{"compound": "Fe4B6O13", "space_group": "Cm", "method": "r²SCAN+U", "lowest optical vibration [cm⁻¹]": 50}